compound & symmetry & functional & remark & result \\
\hline
orthorhombic NiVO3 & Cmcm & DFT-r2SCAN & - & volume of the unit cell (Z = 4) 269.8 Å³ \\
trigonal Rb2PdC2 & P-3m1 & r2SCAN+rVV10 & - & volume of the unit cell 129.2 Å³; number of formula units Z 1; volume per atom 25.84 Å³ \\
tetragonal Cs4NiO4 & I-4 & r2SCAN+U & - & volume of the unit cell 440.6 Å³; number of atoms in the cell 18 \\
monoclinic LaFeGeSi & P21/m & DFT-r2SCAN & - & volume of the unit cell (Z = 2) 152.6 Å³; volume per atom 19.07 Å³ \\
monoclinic PdSbTe3 & C2/m & r2SCAN+rVV10 & - & volume of the unit cell 559.4 Å³; number of atoms in the cell 20 \\
V3RuTe6 & R-3 & PET-OMat-S (machine-learned potential) & not the ground state & volume of the unit cell (hexagonal axes, Z = 3) 717.0 Å³; volume per atom 23.90 Å³ \\
rhombohedral NaTlO & R-3m & MACE-MPA-0+D3(BJ) (machine-learned potential) & - & volume of the unit cell (hexagonal axes) 336.6 Å³; number of formula units Z 6 \\
TiGe2 & Pnma & DFT-r2SCAN & - & volume of the unit cell 196.7 Å³; number of formula units Z 4 \\
wurtzite GaN & - & PET-MAD-S 1.6 (machine-learned potential) & - & volume of the unit cell (Z = 2) 45.48 Å³ \\
orthorhombic Li3Cu3O4 & Cmmm & DFT-r2SCAN & - & volume of the unit cell (Z = 2) 192.2 Å³; volume per atom 9.610 Å³ \\
monoclinic Tl3AlGa2Se4Te2 & Cm & r2SCAN+D3(BJ) & - & volume of the unit cell 717.4 Å³; number of formula units Z 2 \\
Zr2PdAu & Fm-3m & DFT-r2SCAN & - & volume of the unit cell 308.5 Å³; number of formula units Z 4; volume per atom 19.28 Å³ \\
La2Pt5Si2 & P4/mmm & DFT-PBEsol & - & volume of the unit cell 163.2 Å³; number of atoms in the cell 9; volume per atom 18.14 Å³ \\
orthorhombic KLiHfO3 & Cmcm & DFT-r2SCAN & - & volume of the unit cell 321.1 Å³; number of atoms in the cell 24 \\
Cs2BaCdBi2 & Pmc21 & r2SCAN+rVV10 & - & volume of the unit cell 489.6 Å³; number of atoms in the cell 12 \\
cubic HfFeRh2 & Fm-3m & DFT-r2SCAN & - & volume of the unit cell (Z = 4) 243.0 Å³; volume per atom 15.19 Å³ \\
monoclinic CeAg3Br2Cl6 & C2/m & r2SCAN+rVV10 & - & volume of the unit cell (Z = 2) 619.0 Å³ \\
Li2MgHg & Fm-3m & DFT-r2SCAN & - & volume of the unit cell 281.0 Å³; number of formula units Z 4 \\
rhombohedral BiSb & R3m & DFT-PBEsol & - & volume of the unit cell (hexagonal axes) 192.3 Å³; number of formula units Z 3 \\
FeAlCrO4 & P4122 & DFT-r2SCAN & - & volume of the unit cell (28 atoms) 277.8 Å³; volume per atom 9.920 Å³ \\
half-Heusler HfPtGe & F-43m & DFT (LDA) & - & volume of the unit cell (12 atoms) 223.5 Å³ \\
MoGa & I41/amd & SevenNet-0 (machine-learned potential) & - & volume of the unit cell (16 atoms) 254.2 Å³ \\
LaCu4In & F-43m & WC & - & volume of the unit cell 392.5 Å³; number of formula units Z 4 \\
tetragonal KNaNi2Rh2AlSi3 & P4mm & DFT-r2SCAN & - & volume of the unit cell 176.8 Å³; number of atoms in the cell 10 \\